Task: estimate the HSE03+SOC result for BaIn₆Pb₂ in P4/mmm.
Answer: unit-cell volume (9 atoms) 277.4 Å³

Task: estimate the LDA result for Ni₉ZnSb₂ in P4/mmm.
Answer: cell volume (Z = 1) 139.2 Å³ and volume per atom 11.60 Å³

Q: What does r²SCAN give for CsCl-type cobalt monosilicide in Pm3̄m?
A: The unit cell volume (2 atoms) is 21.09 Å³.

Q: What does PBE+U give for RbKCo2F8 in Pmmn?
A: The unit cell volume is 367.0 Å³ and the number of formula units Z is 2.

Task: estimate the PBE0 result for Na₂Ga₂GeS₆ in Fdd2.
Answer: unit-cell volume (88 atoms) 2117 Å³

Task: estimate the r²SCAN result for ZrMnAs in P6̄2m.
Answer: unit cell volume (9 atoms) 150.5 Å³ and volume per atom 16.72 Å³

Q: What does HSE06 give for LaPdZn2Si in I4mm?
A: The unit-cell volume (Z = 2) is 192.5 Å³.

Task: estimate the r²SCAN result for CuAu-ordered GaAlAs₂ in P4̄m2.
Answer: cell volume 91.70 Å³ and number of atoms in the cell 4

Q: What does PBEsol give for Li₂Zn₂PSb in R3m?
A: The volume of the unit cell (hexagonal axes) is 323.4 Å³, the number of atoms in the cell is 18 and the volume per atom is 17.96 Å³.

Q: What does r²SCAN give for IrCo₆Ni₅ in Immm?
A: The volume of the unit cell (24 atoms) is 265.1 Å³ and the volume per atom is 11.05 Å³.

Task: estimate the r²SCAN result for AcCuNb2O7 in P4/mmm.
Answer: unit cell volume (Z = 1) 180.1 Å³

Task: estimate the PET-MAD-S 1.6 (machine-learned potential) result for Rb₂YAuCl₆ in Fm3̄m.
Answer: unit cell volume (Z = 4) 1220 Å³ and volume per atom 30.49 Å³

Q: What does r2SCAN+D3 give for Mn₂Mo₃O₈ in P6₃mc (remark: D3 may have made this false)?
A: The unit cell volume is 293.5 Å³, the number of atoms in the cell is 26 and the volume per atom is 11.29 Å³.

Task: estimate the revPBE+D3(BJ) result for beta-cristobalite silica in I4̄2d.
Answer: volume of the unit cell (Z = 4) 169.5 Å³ and volume per atom 14.13 Å³

Task: estimate the OFR2 result for SrAuZn2Ga in Imm2.
Answer: volume of the unit cell (Z = 2) 202.4 Å³

Task: estimate the PET-OMAD-S (machine-learned potential) result for HfRhAl in Pnma.
Answer: unit-cell volume (12 atoms) 198.7 Å³ and volume per atom 16.56 Å³

Q: What does r²SCAN give for K4Te2S in P42/mcm?
A: The conventional cell volume (Z = 2) is 498.7 Å³.

Task: estimate the r2SCAN+rVV10 result for anti-K2NiF4-type Ca₄Bi₂O.
Answer: volume of the conventional unit cell (14 atoms) 365.3 Å³

Task: estimate the PBEsol result for Pd₃Bi₂O₂ in R3̄m.
Answer: unit cell volume (hexagonal axes) 392.8 Å³ and number of atoms in the cell 21

Q: What does HSE06 give for CaBi₂ in Cmcm?
A: The volume of the unit cell is 372.0 Å³ and the number of formula units Z is 4.

Task: estimate the PBE result for TaSn in P6̄m2.
Answer: unit cell volume (Z = 1) 58.02 Å³ and volume per atom 29.01 Å³

Q: What does PBEsol give for SrIn₆Al in Fm3̄m?
A: The volume of the unit cell (Z = 4) is 814.1 Å³.

Task: estimate the PBEsol result for ZrRh₂Pd in P4/mmm.
Answer: unit cell volume (Z = 1) 60.44 Å³

Task: estimate the PBEsol result for Pr₃Sm₂Ge₃ in P6₃/mcm.
Answer: unit cell volume 434.1 Å³ and number of atoms in the cell 16